DFT results

Q: What does MACE-MPA-0 (machine-learned potential) give for Hf$_3$GeO$_8$ (P$\bar{4}$m2)?
A: The unit cell volume (Z = 1) is 132.8 Å³.

Q: What does PET-OMat-S+D3(BJ) (machine-learned potential) give for ruthenium diselenide (Pnnm)?
A: The unit-cell volume (Z = 2) is 108.9 Å³ and the volume per atom is 18.15 Å³.

Q: What does DFT-r2SCAN give for Au$_2$PdCu$_3$ (P4/mmm)?
A: The conventional cell volume is 84.61 Å³, the number of formula units Z is 1 and the volume per atom is 14.10 Å³.

Q: What does PET-OMAD-S (machine-learned potential) give for Al$_5$NP$_4$ (Imm2)?
A: The unit cell volume is 359.5 Å³ and the number of atoms in the cell is 20.

Q: What does DFT-r2SCAN give for ordered HfSi$_{1.5}$Ge$_{2.5}$ (R3m)?
A: The unit cell volume (hexagonal axes) is 719.5 Å³ and the number of atoms in the cell is 30.

Task: estimate the SevenNet-l3i5 (machine-learned potential) result for Hf$_3$C$_2$Sb (P6$_3$/mmc).
Answer: volume of the conventional unit cell (12 atoms) 192.2 Å³

Task: estimate the DFT-HSE06 result for Mg3OSe2 (Immm).
Answer: cell volume V 198.5 Å³ and number of atoms in the cell 12

Task: estimate the DFT-PBEsol result for Cu (Fm-3m).
Answer: cell volume (4 atoms) 45.46 Å³

Q: What does DFT-PBEsol give for K$_2$NaZnF$_6$ (Fm$\bar{3}$m)?
A: The unit cell volume (40 atoms) is 570.1 Å³ and the volume per atom is 14.25 Å³.

Task: estimate the DFT-PBEsol result for RuRh$_2$Co$_2$Al$_5$ (Cm).
Answer: volume of the conventional unit cell 248.3 Å³ and number of formula units Z 2

Q: What does Stillinger-Weber (force field) give for HgZn4SSe4 (F222)?
A: The unit cell volume is 928.8 Å³ and the number of atoms in the cell is 40.

Q: What does DFT (LDA) give for Heusler TiFe$_2$Al?
A: The volume of the unit cell (Z = 4) is 184.9 Å³ and the volume per atom is 11.56 Å³.

Task: estimate the DFT-r2SCAN result for V$_5$MnFe$_4$ (P4/mmm) (remark: doubtful).
Answer: unit cell volume 129.0 Å³ and number of formula units Z 1

Q: What does r2SCAN+rVV10 give for La$_3$Au$_2$Sb$_3$ (P6$_3$/mmc)?
A: The unit-cell volume (Z = 2) is 458.2 Å³ and the volume per atom is 28.64 Å³.

Task: estimate the DFT-r2SCAN result for La2IrAgIn (P21/m).
Answer: unit cell volume 264.0 Å³, number of formula units Z 2 and volume per atom 26.40 Å³

Q: What does r2SCAN+rVV10 give for CaCdSi$_2$As$_4$ (I$\bar{4}$)?
A: The cell volume (16 atoms) is 386.2 Å³.